{"compound": "Br6 Ho1 Na2 Tl1", "space_group": "R3", "method": "r²SCAN+rVV10", "hole mass (in the ab plane) [m_e]": 2.7, "hole mass (along c) [m_e]": 11}
{"compound": "Cs3 F6 Tm1", "space_group": "P-1", "method": "r²SCAN", "hole mass (at 21° from [11−1]) [m_e]": 5.2, "hole mass (at 17° from [1−1−1]) [m_e]": 11, "hole mass (at 23° from [1−11]) [m_e]": 21}
{"compound": "Bi1 Ca1 F6 Na1", "space_group": "P3", "method": "r²SCAN", "hole mass (in the ab plane) [m_e]": 1.7, "hole mass (along c) [m_e]": 2.1}
{"compound": "YCmS₃", "space_group": "Cmcm", "method": "r²SCAN", "hole mass (along c) [m_e]": 0.37, "hole mass (along b) [m_e]": 1.6, "hole mass (along a) [m_e]": 1.7}
{"compound": "Ac2 Ge1 Mo1 O8", "space_group": "I-4", "method": "r²SCAN", "hole mass (in the ab plane) [m_e]": 7.9, "hole mass (along c) [m_e]": 7.2}
{"compound": "Cu2 Ge1 Mn1 Se4", "space_group": "Pmn2₁", "method": "r²SCAN", "hole mass (along a) [m_e]": 0.60, "hole mass (along b) [m_e]": 2.2, "hole mass (along c) [m_e]": 2.3}
{"compound": "Br3 O1 U1", "space_group": "C2/m", "method": "r²SCAN+rVV10", "hole mass (along b) [m_e]": 4.9}
{"compound": "Ag1 Rh1 S2", "space_group": "R-3m", "method": "r²SCAN", "hole mass (in the ab plane) [m_e]": 1.7, "hole mass (along c) [m_e]": 0.90}
{"compound": "C₅H₇BrO₂Pd", "space_group": "P-1", "method": "r²SCAN+rVV10", "hole mass (at 18° from the normal to the bc plane) [m_e]": 1.3, "hole mass (at 16° from b) [m_e]": 8.0}
{"compound": "C-type CrP₃O₉", "method": "r²SCAN+U", "hole mass (at 8° from the normal to the bc plane) [m_e]": 2.5}
{"compound": "CsPbMoF6", "space_group": "Imma", "method": "r²SCAN+U", "hole mass (along a) [m_e]": 4.5, "hole mass (along c) [m_e]": 5.9, "hole mass (along b) [m_e]": 7.8}
{"compound": "Cl1 Eu1 O3 Ti1", "space_group": "C2/m", "method": "r²SCAN", "hole mass (along b) [m_e]": 4.1, "hole mass (at 27° from the normal to the ab plane) [m_e]": 4.3, "hole mass (at 27° from a) [m_e]": 12}